Computed values

We ran r²SCAN on Ti4RhS8 (C2/m) and found that its elastic stiffness constant C11 is 122 GPa, its elastic stiffness constant C12 is 44.0 GPa, its elastic stiffness constant C13 is 39.0 GPa, its elastic stiffness constant C22 is 164 GPa, its elastic stiffness constant C23 is 43.3 GPa and its elastic stiffness constant C33 is 163 GPa.
We ran r²SCAN on YGeSi (Cmcm) and found that its elastic stiffness constant C44 is 56.8 GPa, its elastic stiffness constant C55 is 76.1 GPa and its elastic stiffness constant C66 is 63.6 GPa.
When Ga5CoTb (P4/mmm) is calculated with r²SCAN, the elastic stiffness constant C11 is 194 GPa, the elastic stiffness constant C12 is 40.1 GPa, the elastic stiffness constant C13 is 54.8 GPa, the elastic stiffness constant C33 is 191 GPa, the elastic stiffness constant C44 is 58.4 GPa and the elastic stiffness constant C66 is 55.1 GPa.
We ran r²SCAN on Y6P3TeSe2 (C2/m) and found that its elastic stiffness constant C46 is -8.4 GPa.
When PdZr2Sc (I4/mmm) is calculated with r²SCAN, the elastic stiffness constant C11 is 154 GPa, the elastic stiffness constant C12 is 81.7 GPa, the elastic stiffness constant C13 is 77.5 GPa, the elastic stiffness constant C33 is 128 GPa, the elastic stiffness constant C44 is 55.5 GPa and the elastic stiffness constant C66 is 47.5 GPa.
We ran r²SCAN on Sc4SbSe2S (P2/m) and found that its elastic stiffness constant C44 is 67.6 GPa, its elastic stiffness constant C55 is 65.1 GPa, its elastic stiffness constant C66 is 51.3 GPa, its elastic stiffness constant C15 is -21.3 GPa, its elastic stiffness constant C25 is 22.0 GPa and its elastic stiffness constant C35 is 0.7 GPa.
We ran r²SCAN on Zn2In2Bi (P4/mbm) and found that its elastic stiffness constant C11 is 66.6 GPa, its elastic stiffness constant C12 is 59.7 GPa, its elastic stiffness constant C13 is 34.6 GPa, its elastic stiffness constant C33 is 61.0 GPa, its elastic stiffness constant C44 is 9.7 GPa and its elastic stiffness constant C66 is 13.1 GPa.
We ran r2SCAN+rVV10 on SnNSe (P21/c) and found that its elastic stiffness constant C46 is 8.3 GPa.
We ran r²SCAN on SnBeAg2S4 (I-4) and found that its elastic stiffness constant C16 is -0.3 GPa.
When Pd2GdSi (Pnma) is calculated with r²SCAN, the elastic stiffness constant C11 is 179 GPa, the elastic stiffness constant C12 is 109 GPa, the elastic stiffness constant C13 is 100 GPa, the elastic stiffness constant C22 is 225 GPa, the elastic stiffness constant C23 is 93.7 GPa and the elastic stiffness constant C33 is 181 GPa.
We ran r²SCAN on Nb2Y2C3 (C2/m) and found that its elastic stiffness constant C11 is 265 GPa, its elastic stiffness constant C12 is 83.6 GPa, its elastic stiffness constant C13 is 98.0 GPa, its elastic stiffness constant C22 is 311 GPa, its elastic stiffness constant C23 is 63.7 GPa and its elastic stiffness constant C33 is 327 GPa.
When SnAlPd4Mn2 (R-3m) is calculated with r²SCAN, the elastic stiffness constant C11 is 233 GPa, the elastic stiffness constant C12 is 113 GPa, the elastic stiffness constant C13 is 96.0 GPa, the elastic stiffness constant C33 is 232 GPa, the elastic stiffness constant C44 is 40.4 GPa and the elastic stiffness constant C14 is -29.0 GPa.